Simulation summary

[LDA] Ti2Sn [P63/mmc, no. 194], biaxially strained by +3% in the (0001) plane, cell otherwise fixed: electronic density of states near the Fermi level (within about 0.2 eV) = 0.673 states/eV per atom, strain energy = 29.13 meV atom⁻¹, mean in-plane normal stress in the tension-positive convention = 9.004 GPa
[LDA] InAu2Sb [P4/mmm], -0.5% uniaxial strain along [100]: electronic density of states near the Fermi level (within about 0.2 eV) = 0.382 states/eV per atom, ⟨v_F⟩ = 10.88 10⁵ m/s
[PBEsol] Zr2V2B3 [C2/m, no. 12]: electronic density of states near the Fermi level (within about 0.2 eV) = 0.661 states/eV per atom
[mBEEF] NbWMo2 [F-43m, no. 216]: electronic density of states near the Fermi level (within about 0.2 eV) = 0.482 states/eV per atom, ⟨v_F⟩ = 7.488 10⁵ m/s
[HSE06] SrHgSn [P63mc, no. 186], -1% [0001] uniaxial strain: electronic density of states near the Fermi level (within about 0.2 eV) = 0.080 states/eV per atom, strain energy = 0.236 meV atom⁻¹, uniaxial stress σ (positive in tension) = -0.294 GPa
[BLYP] Cu2AgZn [P4/mmm, no. 123]: electronic density of states near the Fermi level (within about 0.2 eV) = 0.289 states/eV per atom, ⟨v_F⟩ = 11.07 10⁵ m/s
[r2SCAN] MnP-type RhAs, -0.8% [001] uniaxial strain: electronic density of states near the Fermi level (within about 0.2 eV) = 0.433 states/eV per atom, strain energy = 0.503 meV atom⁻¹, uniaxial stress σ (positive in tension) = -1.234 GPa
[LDA] In2Se [P-3m1, no. 164]: electronic density of states near the Fermi level (within about 0.2 eV) = 0.321 states/eV per atom, ⟨v_F⟩ = 8.814 10⁵ m/s
[SCAN] CSi2 [I41/amd]: electronic density of states near the Fermi level (within about 0.2 eV) = 0.142 states/eV per atom
[v2-sregTM] V5Mo [C2/m, no. 12]: electronic density of states near the Fermi level (within about 0.2 eV) = 1.434 states/eV per atom
[LDA] BaInTeO6 [P312, no. 149]: electronic density of states near the Fermi level (within about 0.2 eV) = 1.070 states/eV per atom
[PBEsol] HfTiMnIr [P4mm, no. 99]: electronic density of states near the Fermi level (within about 0.2 eV) = 0.231 states/eV per atom, ⟨v_F⟩ = 3.847 10⁵ m/s, Voigt–Reuss–Hill shear modulus = 90.33 GPa, E_VRH = 237.7 GPa, C11 = 359.7 GPa, C12 = 128.4 GPa
[r2SCAN] Zn2PtAg [Pmmm, no. 47]: electronic density of states near the Fermi level (within about 0.2 eV) = 0.284 states/eV per atom, ⟨v_F⟩ = 10.15 10⁵ m/s, Voigt–Reuss–Hill shear modulus = 40.54 GPa, E_VRH = 110.8 GPa, Poisson's ratio ν_H in the Hill approximation = 0.366, polycrystalline P-wave velocity = 3.983 km s⁻¹
[LDA] V2Ir3Zn [P4/mmm, no. 123], under an applied pressure of 1.5 GPa: electronic density of states near the Fermi level (within about 0.2 eV) = 0.890 states/eV per atom
[PBEsol] Y3Sb2S [P-3m1, no. 164]: electronic density of states near the Fermi level (within about 0.2 eV) = 0.287 states/eV per atom
[PBEsol] W2TiAl [P42/mmc, no. 131]: electronic density of states near the Fermi level (within about 0.2 eV) = 1.057 states/eV per atom, Voigt–Reuss–Hill shear modulus = 91.22 GPa, E_VRH = 239.7 GPa, C11 = 412.6 GPa, C12 = 113.3 GPa, C13 = 134.9 GPa
[TASK] Ti7Sb [I4/mmm, no. 139]: electronic density of states near the Fermi level (within about 0.2 eV) = 0.957 states/eV per atom
[PBEsol+SOC] LiMnC2O6 [R-3, no. 148]: electronic density of states near the Fermi level (within about 0.2 eV) = 0.536 states/eV per atom, highest spin magnetic moment among all atomic sites = 3.688 μB, maximum absolute site-resolved orbital moment m_orb = 0.016 μB
[BEEF-vdW] NbRuCoAl [Pmmm]: electronic density of states near the Fermi level (within about 0.2 eV) = 0.588 states/eV per atom, ⟨v_F⟩ = 3.283 10⁵ m/s, near-E_F spin polarization = 58.46 %, highest spin magnetic moment among all atomic sites = 0.855 μB, E_MAE (easy axis > 0) = 0.029 meV atom⁻¹, magneto-crystalline anisotropy energy (MAE) per volume (positive values favour an easy axis) = 0.342 MJ/m³
[r2SCAN-L] NbAg3 [P4/nmm, no. 129], -1% [001] uniaxial strain: electronic density of states near the Fermi level (within about 0.2 eV) = 0.453 states/eV per atom
[HSE06+D3(BJ)] VSSe [P63mc, no. 186]: electronic density of states near the Fermi level (within about 0.2 eV) = 0.114 states/eV per atom, near-E_F spin polarization = 83.99 %, highest spin magnetic moment among all atomic sites = 1.283 μB
[N12-SX] Ge2Ga2S5 [P-3m1, no. 164], biaxially strained by -2.4% in the (0001) plane: electronic density of states near the Fermi level (within about 0.2 eV) = 0.090 states/eV per atom
[PBEsol] LaCo2GeSb [P4/nmm, no. 129]: electronic density of states near the Fermi level (within about 0.2 eV) = 0.829 states/eV per atom, near-E_F spin polarization = 8.36 %, highest spin magnetic moment among all atomic sites = 0.606 μB
[BLYP] LaRu2Ga [Cmcm, no. 63]: electronic density of states near the Fermi level (within about 0.2 eV) = 0.752 states/eV per atom